## rhombohedral Al3Cs2F12Li (R-3m), Al antisite on the Li site, growth conditions most conducive to defect formation
r²SCAN with HSE06 band edges results
remark: further charges may be stable
formation energy in the +2 charge state with the Fermi level at the valence band maximum: -12.99 eV
formation energy in the +1 charge state with the Fermi level at the valence band maximum: -4.28 eV
formation energy in the 0 charge state with the Fermi level at the valence band maximum: 3.54 eV

## orthorhombic Cl4CsK3 (Cmmm), (010) in-plane biaxial strain of +4.5%, no out-of-plane cell relaxation
GGA-PBEsol results
E_strain: 15.52 meV/atom
avg. in-plane stress (+ = tension): 1.436 GPa

## orthorhombic Cu3SiSr2 (Pmm2)
r²SCAN results
unscreened free-carrier plasma energy ħω_p: 3.65 eV
unscreened plasma energy (minimum over polarisation directions): 2.63 eV
energy of the lowest plasmon mode: 11.18 eV
plasmonic figure of merit −ε′/ε″ at 633 nm: 0.53
solar absorptance of an opaque sample: 42 %

## hexagonal As2La2Rh (P63/mmc)
r²SCAN+rVV10 results
volume-specific absorption cross-section σ_abs/V of a small sphere in H₂O (400–700 nm): 16 μm²/μm³
volume-specific absorption cross-section σ_abs/V of a small sphere in H₂O (700–1350 nm): 8.1 μm²/μm³

## rhombohedral Au4CaMg2Y (R-3m)
r²SCAN results
unscreened plasma frequency: 6.01 eV
r.m.s. Fermi speed: 7.51 ×10⁵ m/s
ρλ: 11.1 ×10⁻¹⁶ Ω m²
minimum plasma frequency: 5.97 eV
ħω_p (max): 6.03 eV
resistivity × MFP along the best axis: 11.1 ×10⁻¹⁶ Ω m²

## rhombohedral NaSeTeY (R3m)
rSCAN results
theoretical VBM–CBM gap: 1.6 eV

## C28H32MnN10O8 (P-1)
r²SCAN+rVV10 results
volume: 9 Å3/atom

## trigonal BaO2Zn (P3121)
r²SCAN results
compression modulus: 93 GPa

## Tl3GdP2S8 (P21)
r²SCAN+rVV10 results
Curie–Weiss temperature: 0.30 K

## tetragonal CuGd2O4 (I4/mmm)
r²SCAN+U results
maximum local moment m_max: 6.85 μB
μ_0M_s: 0.00 T
energy of the lowest non-ferromagnetic order relative to the ferromagnetic state: -59 meV per magnetic atom

## Ca2AuSn (Amm2)
r²SCAN results
tin electric field gradient (Vzz): 20.7 ×10²¹ V/m²
electric field gradient asymmetry η at the tin nucleus: 0.32

## V(110)–SrO-terminated SrTiO3(001) interface
r²SCAN+rVV10 results
remark: this method failed a lab check: a work of adhesion's change between two substrates
work of separation W_sep: 1.53 J/m²
adhesion energy Wad (capped at twice the metal's surface energy): 1.53 J/m²
wetting angle: 118 degrees